| formula | symmetry | theory | mean linear thermal expansion coefficient at 300 K [10⁻⁶/K] | mean Grüneisen parameter at 300 K | heat capacity at constant pressure at 300 K [J/(mol K)] | entropy at 298.15 K [J/(mol K)] |
|---|---|---|---|---|---|---|
| A15 Mo3Ge | - | DFT (r2SCAN) | 6.388 | 1.880 | 94.56 | 114.08 |
| In1 N1 Y3 | Pm-3m | PET-OMAD-S (machine-learned potential) | 9.760 | 1.450 | 116.10 | 163.50 |